compound & symmetry & theory & average linear thermal expansion coefficient at 300 K (r2SCAN+U) [×10⁻⁶ K⁻¹] & mean linear thermal expansion coefficient from 300 to 1000 K calculated with r2SCAN+U [×10⁻⁶ K⁻¹] & mean Grüneisen coefficient at 300 K using Hubbard-corrected r2SCAN & r2SCAN+U thermal pressure coefficient at 300 K [MPa/K] \\
\hline
SrCu3O4 & Cmmm & r2SCAN+U, quasi-harmonic to first order & 12.0 & 13.3 & 0.97 & 2.47 \\